Calculated properties

Crystal  Symmetry  Case  Method  Result
Rb2HI  R-3m  -  HSE06  computed energy gap 4.43 eV
Mg2OsH4  Cmcm  189Os Mössbauer spectrum  r2SCAN  Os Mössbauer isomer shift with respect to the ¹⁸⁹Ir source 0.54 mm/s